[DD-PBE0] CdSiP2 [I-42d]: computed maximum bandgap in the neighbourhood of the Fermi energy = 1.890 eV, computed energy of the lowest unoccupied state relative to the highest occupied state = 1.890 eV; vs observed: band gap = 2.2 eV
[DFT (r2SCAN)] LaZr4Se8 [R-3m, rhombohedral]: unit cell dimension a = 7.590 Å, c lattice constant = 21.26 Å
[DFT (r2SCAN)] Hf2NiSb [P21/m]: maximum ρλ over the transport axes = 32.3 ×10⁻¹⁶ Ω m², degree of spin polarization of the current = 0.0 %
[r²SCAN+rVV10] Li2Sn(BO3)2 [P-3, trigonal]: CBM effective mass = 0.68 m₀
[HSE06+D3(BJ)] Hf2Sn3Se10 [P-3m1], on the lattice of Hf2Sn3S10: computed VBM–CBM gap = 0.67 eV
[hybrid DFT (HSE06)] Au5As [P4/mmm, tetragonal]: computed fundamental gap including spin–orbit effects = 0.00 eV
[r²SCAN+rVV10 with HSE06 band edges] P21/c Co2Al9(001) on Ibam SiS2(010) (remark: this method failed a lab check: a barrier's change between two metals on one substrate): barrier height ΦBn = 0.77 eV, barrier height ΦBp = 3.10 eV
[r²SCAN + SOC] V6AlP [Pm-3, cubic]: vanadium orbital moment m_orb for S ∥ a = -0.002 μ_B
[r²SCAN+rVV10] K2SrUSe4 [P2/m, monoclinic]: E above hull = 7 meV atom⁻¹, cohesive energy (E_coh) = 4.37 eV atom⁻¹, ρ = 4.84 g cm⁻³
[DFT (r2SCAN)] Hf6Co23 [Fm-3m] (remark: metallic, and in good metals electrons carry most of the heat): B/G = 1.95, longitudinal sound velocity = 5.30 km/s, shear wave velocity = 2.93 km/s, average sound velocity = 3.26 km/s, Debye temperature = 415 K, theoretical minimum κL = 1.1 W/(m·K)
[hybrid DFT (HSE06)] Ruddlesden-Popper Sr3Fe2O6 [I4/mmm, tetragonal]: computed min. direct gap = 3.56 eV
[DFT (LDA)] TaW6Mo [Cmmm, orthorhombic], neutral point defect V_W (site 2 of 3), 32-atom supercell, referenced to the pure elements (remark: doubtful: it includes the strain energy of another functional's geometry): formation energy E_f = 3.90 eV
[DFT (r2SCAN)] SrRuPdAs2 [I-4m2, tetragonal]: number of 4d electrons per ruthenium atom in filled states = 7.4, centroid of the occupied Ru 4d PDOS (EF = 0) = -2.79 eV, number of 4d electrons per palladium atom in filled states = 9.1, centroid of the occupied Pd 4d PDOS (EF = 0) = -4.29 eV, number of 4s electrons per arsenic atom in filled states = 1.7, centroid of the occupied As 4s PDOS (EF = 0) = -11.95 eV
[DFT (r2SCAN)] Sc2Ag3Zn4 [P-3m1, trigonal]: absorptive part of the interband relative permittivity at 0.5 eV = 76, absorptive part of the interband relative permittivity at 0.75 eV = 42, absorptive part of the interband relative permittivity at 1 eV = 32, absorptive part of the interband relative permittivity at 1.25 eV = 26, absorptive part of the interband relative permittivity at 1.5 eV = 27, absorptive part of the interband relative permittivity at 2 eV = 14
[DFT-PBEsol] Be2CuInTe4 [I-42m, tetragonal] (remark: doubtful): mean clamped-ion dielectric constant = 9.955, directionally averaged long-wavelength refractive index = 3.155
[r²SCAN+U+rVV10] TlGeVI6 [P312]: principal EFG component Vzz at the Tl site = -3.75 ×10²¹ V/m², thallium electric field gradient (EFG) asymmetry parameter = 0.00, principal EFG component Vzz at the Ge site = 0.45 ×10²¹ V/m², germanium electric field gradient (EFG) asymmetry parameter = 0.00, absolute value of eQV_zz/h at the germanium nucleus = 2.15 MHz, frequency of the uppermost Ge NQR line = 0.358 MHz
[DFT (r2SCAN)] Gd5YAg4Al2 [I4/mmm, tetragonal]: V/N = 24.2 Å³/atom
[DFT (r2SCAN)] Ca6PdIn5 [Immm, orthorhombic]: unscreened Drude plasma energy = 5.10 eV, lowest plasmon energy ħω_pl = 10.70 eV, −ε′/ε″ (633 nm) = 0.70, solar energy absorption of an opaque layer = 33 %, daylight transmission at 10 nm thickness = 40 %, spectral extent of optical hyperbolicity = 0.00 eV
[HSE06+D3(BJ)] Zr3S2Te2Se2 [P1, triclinic], P1 ordered phase, 53% dissimilar pairs: computed VBM–CBM gap = 0.65 eV
[a dielectric-dependent hybrid + SOC] KTa0.75Nb0.25O3/K0.5Na0.5TaO3 on K0.5Na0.5TaO3(001): Ev(KTa0.75Nb0.25O3) - Ev(K0.5Na0.5TaO3) = 0.051 eV, computed band gap of KTa0.75Nb0.25O3 = 3.514 eV, computed band gap of K0.5Na0.5TaO3 = 3.946 eV
[DFT (r2SCAN)] Na3B7O12 [P-1, triclinic]: average Bader volume per Na atom = 8.9 Å³, average Bader volume per B atom = 1.4 Å³, average Bader volume per O atom = 15.8 Å³
[r²SCAN+rVV10] USnF6 [P2/c, monoclinic]: V/N = 15.2 Å³/atom
[HSE03] Ba2MnO3 [P-3m1, trigonal], at a pressure of 8 GPa: computed VBM–CBM gap = 2.02 eV
[r²SCAN+rVV10] amorphous Al63Hf37 oxide (remark: a learned potential made the glass): mass density = 6.010 g cm⁻³, elastic modulus (E) = 161.721 GPa, mean cation coordination number = 5.294, average nearest-neighbor bond length = 1.944 Å, per-atom formation energy = -3.424 eV atom⁻¹